hexagonal tantalum monophosphide (TaP) [P-6m2] | r2SCAN, harmonic | first phonon bandgap edge ratio f_upper/f_lower from r2SCAN (1 when no gap exists): 1.59 | zero-point energy (r2SCAN): 47.7 meV per atom | r2SCAN vibrational entropy at 298 K: 49.0 J/(mol K)
LiHf2Ta3P6 [P63/mcm] | r2SCAN, harmonic | first phonon bandgap edge ratio f_upper/f_lower from r2SCAN (1 when no gap exists): 1.55 | zero-point energy (r2SCAN): 44.1 meV per atom | r2SCAN vibrational entropy at 298 K: 337 J/(mol K)
trigonal Sc2TaC2 [P-3m1] | r2SCAN, harmonic | first phonon bandgap edge ratio f_upper/f_lower from r2SCAN (1 when no gap exists): 1.629 | zero-point energy (r2SCAN): 66.9 meV per atom | r2SCAN vibrational entropy at 298 K: 93.5 J/(mol K)